First-principles data

## AlGeO₃ [P-31m]
GW (G₀W₀@r²SCAN) results
calculated band gap Eg: 6.24 eV

## IrPtCuAl₆ [P4mm]
HSE12s results
calculated band gap Eg: 0.00 eV